First-principles data

Task: estimate the r2SCAN-L result for Ca₆Pd₅ (C2/m).
Answer: volume of the unit cell 565.0 Å³ and number of atoms in the cell 22

Task: estimate the r2SCAN+rVV10 result for Th4Si3S (I4/mmm).
Answer: volume of the unit cell 424.2 Å³ and number of formula units Z 2

Task: estimate the r2SCAN+rVV10 result for GeBiSbTe4 (R3m).
Answer: volume of the unit cell (hexagonal axes, Z = 3) 668.8 Å³

Q: What does SCAN give for Cs₃RbCl₄ (Im-3m)?
A: The volume of the unit cell (16 atoms) is 543.3 Å³.

Q: What does r2SCAN give for InAgO (Cmme) (remark: doubtful: it relaxed to a cell whose proportions differ from the given one's by over 8%)?
A: The volume of the unit cell (12 atoms) is 227.9 Å³.

Task: estimate the r2SCAN+rVV10 result for Cs₂Sc₄S₅ (P-3m1).
Answer: volume of the unit cell (Z = 1) 266.4 Å³

Task: estimate the HSE06 result for Al₄CO₄ (Cmc2₁).
Answer: volume of the unit cell 446.0 Å³ and number of formula units Z 4

Q: What does PET-OMat-S (machine-learned potential) give for PtNiGeSi (Pmn2₁)?
A: The volume of the unit cell is 116.9 Å³ and the number of atoms in the cell is 8.

Q: What does revPBE give for Ga₃InSb₄ (P-43m)?
A: The volume of the unit cell (8 atoms) is 263.5 Å³.

Q: What does MS1 give for BaSrZn₂O₄ (Amm2)?
A: The volume of the unit cell (16 atoms) is 239.1 Å³.

Task: estimate the r2SCAN result for Ti₂TaPd₈ (C2/m).
Answer: volume of the unit cell 333.1 Å³ and number of atoms in the cell 22

Q: What does LDA give for Ca6BiSiN2 (Fm-3m)?
A: The volume of the unit cell is 860.3 Å³ and the number of atoms in the cell is 40.

Task: estimate the TPSS result for Mg₂Mn₂N (P4/mmm).
Answer: volume of the unit cell (Z = 1) 70.71 Å³

Q: What does optB88-vdW give for romarchite (SnO)?
A: The volume of the unit cell is 76.54 Å³ and the number of formula units Z is 2.

Q: What does LDA give for VN (F-43m)?
A: The volume of the unit cell (Z = 4) is 82.64 Å³.

Q: What does PET-OMat-S (machine-learned potential) give for Hf2Ni (I4/mcm)?
A: The volume of the unit cell is 214.2 Å³ and the number of atoms in the cell is 12.